Computed values

| compound | symmetry | theory | remark | mean electronic dielectric constant ε_∞ | mean phonon thermal conductivity κ_ph at a temperature of 300 K [W/m·K] | κ_L (⊥ c, 300 K) [W/m·K] | κ_L,c(300 K) [W/m·K] | directionally averaged lattice thermal conductivity at 300 K without isotope scattering [W/m·K] | orientationally averaged refractive index in the long-wavelength limit |
|---|---|---|---|---|---|---|---|---|---|
| trigonal BeCdZnTe3 | #156 | PBEsol | doubtful | 8.556 | 5.880 | 6.689 | 4.263 | 6.075 | 2.925 |